{"formula": "orthorhombic CoRb2O3", "sg": "Cmce, No. 64", "xc": "r²SCAN+U", "largest spin moment within a sphere [μB]": 2.85, "best other order less best altermagnet [meV per magnetic atom]": -0.7}
{"formula": "scheelite-type yttrium orthovanadate", "case": "at 3 GPa", "xc": "HSE06+BSE", "binding energy of the lowest direct exciton [eV]": 1.006, "energy of the lowest bright exciton [eV]": 3.846, "refractive index at 589 nm with excitons": 2.264, "experiment": "YVO4 (zircon type, I41/amd) at ambient pressure: refractive index = 1.98 (at 589 nm, synthetic)"}